Simulation summary

Calculations on RbPaO3 (space group Pm-3m) with r2SCAN, quasi-harmonic to first order, at constant pressure yield a C_P (r²SCAN, T = 300 K) of 110.0 J/(mol K).

As measured, BiB3O6 (C2) has a heat capacity of 169 J/(mol K) (323 K). With r2SCAN+rVV10, quasi-harmonic to first order, at constant pressure, with the electrons' part, if any, we obtain for BiB3O6 (space group C2) a C_P (r²SCAN, T = 300 K) of 142 J/(mol K).